{"formula": "ε-VO(PO4)", "sg": "Cc", "case": "electrons", "xc": "r²SCAN + spin-orbit coupling", "absolute Seebeck coefficient S(T = 900 K) at doping level N = 1e+18 cm⁻³ [μV K⁻¹]": -811, "absolute Seebeck coefficient S(T = 900 K) at doping level N = 1e+19 cm⁻³ [μV K⁻¹]": -612, "absolute Seebeck coefficient S(T = 900 K) at doping level N = 1e+20 cm⁻³ [μV K⁻¹]": -414, "absolute Seebeck coefficient S(T = 900 K) at doping level N = 1e+21 cm⁻³ [μV K⁻¹]": -218}